First-principles data

When Ta3W2C5 [R-3m] is calculated with DFT (PBEsol), the unit-cell volume (hexagonal axes, Z = 3) is 320.5 Å³.